Computed values

[r²SCAN] Sr3Au4Ge4 (No. 71): computed electronic band gap Eg with SOC included = 0.00 eV
[r²SCAN] Hf6FeZn5 (Immm): computed electronic band gap Eg with SOC included = 0.00 eV
[r²SCAN] ScRhIrAl (No. 216): computed electronic band gap Eg with SOC included = 0.00 eV
[r²SCAN] Ni2AuZn4 (No. 139): computed electronic band gap Eg with SOC included = 0.00 eV
[r²SCAN] Hf2RuPd (P4/mmm): computed electronic band gap Eg with SOC included = 0.00 eV
[r2SCAN+rVV10] Ba2EuTe3 (No. 164): computed electronic band gap Eg with SOC included = 0.00 eV